Formula  Symmetry  Method  Magnetic moment [μB/atom]
Cd2As3I  C2/c  DFT (PBE)  0.00